DFT results

AgPt₉Mn₂ (P4/mmm, #123) / r2SCAN + SOC / magnetocrystalline anisotropy constant -1.41 MJ/m³ / MAE -0.80 meV per magnetic atom
Pd₂Rh₅Mn (I4/mmm, #139) / DFT (r2SCAN) / C11 325 GPa / C12 178 GPa / C13 176 GPa / C33 311 GPa / C44 133 GPa / C66 143 GPa
CuBeGaSe3 (Cm), Ga on Cu's site / hybrid DFT (HSE06) (remark: further charges may be stable) / (2+/+) defect level above the top of the valence band 1.04 eV / (2+/+) defect level below the bottom of the conduction band 0.76 eV / (+/0) defect level above the top of the valence band 1.05 eV / (+/0) defect level below the bottom of the conduction band 0.74 eV
Rh₅La₇ (C2/m, #12) / DFT (r2SCAN) / C11 89.9 GPa / C12 51.4 GPa / C13 40.5 GPa / C22 91.8 GPa / C23 39.2 GPa / C33 85.4 GPa
Fd-3m C(110) on P63mc InN(10-10) / r2SCAN+rVV10 with HSE06 band edges / valence band offset of C with respect to InN -0.23 eV / conduction band offset of C with respect to InN 4.39 eV
SnCdP₂ chalcopyrite / B3LYP / calculated smallest direct gap 1.416 eV [experiment: band gap = 1.14 eV]
Mg3Pd4Au (Pmmm) / DFT (r2SCAN) (remark: metallic, and in good metals electrons carry most of the heat) / bulk modulus divided by modulus of rigidity 2.52 / vl 4.51 km s⁻¹ / transverse sound velocity 2.30 km s⁻¹ / average acoustic velocity 2.58 km s⁻¹ / θ_Debye 306 K / κ_min 0.81 W/(m·K)
1L zirconium nitride chloride contacted by tantalum nitride (100) / r2SCAN+rVV10 / work of separation without relaxation 1.284 J/m2 / monolayer–substrate separation 2.639 angstrom / contact work function 3.044 eV / vacuum level with the sheet relative to that without it 1.450 eV
InₓGa₁₋ₓP (x = 0.1875)/GaAs₁₋ₓPₓ (x = 0.125) heterojunction on a (110) AlAs₀.₅P₀.₅ substrate / HSE06 + SOC / conduction band offset of GaAs₀.₈₇₅P₀.₁₂₅ with respect to In₀.₁₈₇₅Ga₀.₈₁₂₅P -0.157 eV / valence band offset of In₀.₁₈₇₅Ga₀.₈₁₂₅P with respect to GaAs₀.₈₇₅P₀.₁₂₅ -0.482 eV / calculated bandgap of In₀.₁₈₇₅Ga₀.₈₁₂₅P 2.177 eV / calculated bandgap of GaAs₀.₈₇₅P₀.₁₂₅ 1.538 eV
YIr3P (I4mm) / DFT (r2SCAN) / ħω_p (intraband, unscreened) 3.53 eV / lowest unscreened intraband plasma energy over electric-field directions 2.81 eV / plasmonic quality factor −ε1/ε2 at 633 nm 0.12 / percentage of solar radiation absorbed by an opaque slab 40 % / daylight transmittance of a 10 nm film 23 % / interband ε2 averaged over 800–2500 nm 46
Ag2SbTe3 (Immm) / r2SCAN+rVV10 / Ag 4d PDOS at EF (states/eV/Ag atom) 0.19 / Sb 5s PDOS at EF (states/eV/Sb atom) 0.078 / Sb 5p PDOS at EF (states/eV/Sb atom) 0.28 / Te 5s PDOS at EF (states/eV/Te atom) 0.018 / Te 5p PDOS at EF (states/eV/Te atom) 0.71
MnFeAl4 (P4/mmm) / DFT (PBEsol) / average volume per atom 12.7 Å³/atom
CsPb2ScBr8 (P-1) / r2SCAN+rVV10 / average QTAIM atomic volume of Cs 38.6 Å^3 / average QTAIM atomic volume of Pb 26.1 Å^3 / average QTAIM atomic volume of Sc 10.2 Å^3 / average QTAIM atomic volume of Br 38.4 Å^3
AlSrON (Pca2₁, #29), temperature: 600 K / DFT (r2SCAN) / phonon thermal conductivity (κph) 2.2 W/(m·K) / lattice thermal conductivity κl in the absence of isotopic disorder 2.2 W/(m·K) / lattice thermal conductivity κL for 100 nm grains 2.0 W/(m·K) / lattice thermal diffusivity (D_lat) 0.84 mm²/s / heat capacity at constant volume (Cv) 2.67 MJ/(m³ K) / heat-capacity-weighted mean anharmonic linewidth relative to frequency (%) 6.0
AgPdLa₂Ge₂ (P-6m2, #187), (11-20)-oriented surface, 11.0-Å-thick slab / SevenNet-l3i5 (machine-learned potential) / E_surf 1.03 J/m2
MgSrGe₃ (Cmcm, #63) / DFT (r2SCAN) / imaginary part of the interband dielectric function at 0.5 eV 34 / imaginary part of the interband dielectric function at 0.75 eV 28 / imaginary part of the interband dielectric function at 1 eV 15 / imaginary part of the interband dielectric function at 1.25 eV 14 / imaginary part of the interband dielectric function at 1.5 eV 17 / imaginary part of the interband dielectric function at 2 eV 12
CoSrGe₂ (Cmcm, #63) / DFT (r2SCAN) / number of electrons in occupied 3d states per Co atom 8.1 / Co 3d-band center vs. EF (occupied states) -1.53 eV / number of electrons in occupied 4s states per Ge atom 1.5 / Ge 4s-band center vs. EF (occupied states) -8.60 eV / number of electrons in occupied 4p states per Ge atom 3.1 / Ge 4p-band center vs. EF (occupied states) -3.14 eV
Mg2Cd3S3Te2 (R3m), -1.6% uniaxial strain along [11-20] / DFT (r2SCAN) / lowest zone-center optical phonon frequency (negative if imaginary) 24.46 cm⁻¹
YSeO₄F (C2/m, #12) / DFT (r2SCAN) / average self-force constant of Y 233 N/m / average self-force constant of Se 979 N/m / average self-force constant of O 278 N/m / average self-force constant of F 111 N/m
Fe₂Sr₂Ge₂C (C2/m, #12) / DFT (r2SCAN) / N(EF) 0.50 per eV per atom
SnGeSi₂Se₈ (C2, #5) / DFT (r2SCAN) / calculated width of the largest electronic gap close to EF 1.964 eV / calculated energy separation between the highest filled and lowest empty states 1.964 eV
Ga₆RuGd₂ (Fm-3m, #225) / DFT (r2SCAN) / Gd 5d PDOS at EF (states/eV/Gd atom) 0.59 / Gd 4f PDOS at EF (states/eV/Gd atom) 0.056 / Ru 4d PDOS at EF (states/eV/Ru atom) 1.55 / Ga 4s PDOS at EF (states/eV/Ga atom) 0.039 / Ga 4p PDOS at EF (states/eV/Ga atom) 0.26
Sc₄SbSe₂S (P2/m, #10) / DFT (r2SCAN) / S quadrupolar coupling magnitude 2.06 MHz / highest zero-field quadrupole resonance frequency of the S nuclei 1.03 MHz
In₂YLa (Pmmm, #47) / DFT (r2SCAN) / logarithmic volume derivative of the magnetic moment 1.54 / hydrostatic bulk modulus 54.8 GPa